DFT results

When BeCN$_{2}$ [#119] (at p = 2.5 GPa) is calculated with DFT (PBEsol), the softest optical mode frequency at q = 0 (negative if unstable) is 358.2 cm⁻¹.
When SnGeSi$_{4}$ [#156] (at p = 2 GPa) is calculated with DFT (PBEsol), the softest optical mode frequency at q = 0 (negative if unstable) is 54.76 cm⁻¹, the direction-averaged lattice contribution to the thermal conductivity at 300 K is 38.46 W/m·K, the κ$_{L}$ perpendicular to c at 300 K is 43.78 W/m·K, the κ$_{L}$ along the c axis at 300 K is 27.81 W/m·K and the mean phonon thermal conductivity κ$_{ph}$ at 300 K, excluding phonon-isotope scattering is 43.75 W/m·K.
We ran DFT (PBEsol) on Ga$_{2}$AlMo$_{3}$Sb$_{3}$ [#42] (-1.6% biaxial strain parallel to (100)) and found that its softest optical mode frequency at q = 0 (negative if unstable) is 105.9 cm⁻¹.
When SnAuCo [#139] is calculated with DFT (PBEsol), the softest optical mode frequency at q = 0 (negative if unstable) is 73.37 cm⁻¹.